{"formula": "InOBr (indium oxybromide)", "sg": "Pmmn", "case": "at 300 K", "xc": "r2SCAN+rVV10", "median phonon group velocity (heat-carrying modes, minimum-κ direction) [km/s]": 1.2, "median relaxation time τ of the heat carriers in the most thermally resistive direction [ps]": 31}